compound & space group & method & remark & lattice thermal conductivity anisotropy ratio κ$_{max}$/κ$_{min}$ at 300 K (BTE, HSE06) & lattice contribution to the thermal conductivity at 300 K, minimized over direction (Boltzmann equation, HSE06 hybrid functional) [W/m-K] & κ$_{l}$,avg (HSE06, T = 300 K) [W/m-K] \\
\hline
V$_{2}$O$_{3}$ (vanadium trioxide) & C2/c, monoclinic & Boltzmann equation in the hybrid HSE06 & without scattering by spins & 1.12 & 20.89 & 22.0 \\